intermetallic Ca₅Pd₄Zn (space group P4/mmm, No. 123); r2SCAN meta-GGA; L*: 85; CIELAB a* (+ red, − green): 1; CIE b*: 12; CIELAB chroma: 12
La4Rh2Br3 (space group P-3m1); r2SCAN+rVV10; net spin moment: 0.0 μB per atom
intermetallic HfRhPdZn (space group F4̄3m, No. 216); r2SCAN meta-GGA; PDOS(EF) of hafnium 5d orbitals per eV per atom of Hf: 0.71; PDOS(EF) of rhodium 4d orbitals per eV per atom of Rh: 0.50; PDOS(EF) of palladium 4d orbitals per eV per atom of Pd: 0.31; PDOS(EF) of zinc 3d orbitals per eV per atom of Zn: 0.009
Rb₃LiCe₂S₆ (rubidium lithium cerium sulfide) (space group C2/m, No. 12); r2SCAN+rVV10; mh* (3° from c*): 8.7 m₀; effective mass of holes in the plane normal to that direction: 2.5 m₀
intermetallic AgSn₂ (space group I4/mmm, No. 139); r2SCAN meta-GGA; D(EF) with spin-orbit interaction: 0.38 per eV per atom
intermetallic YScPt₂Ga₄ (space group Amm2, No. 38), (100) facet, outermost layer a half-occupied layer of YPt, subsurface Ga; r2SCAN meta-GGA; isotropic part of the surface stress tensor (positive for tension): 1.2 N/m
SrGa₂S₄ (strontium thiogallate) (space group Fddd, No. 70); r2SCAN meta-GGA; elastic modulus c44: 17.9 GPa; elastic modulus c55: 21.2 GPa; elastic modulus c66: 32.7 GPa
intermetallic TiWPtAl₃ (space group Amm2, No. 38), -3% strain along [010], no Poisson relaxation; r2SCAN meta-GGA (remark: without LO-TO splitting); ω_max(Γ): 396 cm^-1
Ca₅Zn₄Ge (calcium zinc germanide) (space group P4/mmm, No. 123); r2SCAN meta-GGA (remark: metallic, and in good metals electrons carry most of the heat); B/G ratio: 1.65; longitudinal sound velocity vL: 4.38 km/s; transverse wave speed cT: 2.54 km/s; mean acoustic wave velocity: 2.82 km/s; T_Debye: 290 K; minimum lattice thermal conductivity κ_min: 0.63 W m⁻¹ K⁻¹
Ga₆AlBN₄As₄ (space group P1, No. 1); PET-OMat-S+D3(BJ) (machine-learned potential); volume: 16 Å3/atom
TlNiInF6 (space group P312); HSE06 hybrid DFT; calculated VBM–CBM gap: 5.1 eV
FeRhPd (space group I4mm); r2SCAN meta-GGA; heat of formation: -0.1 eV per atom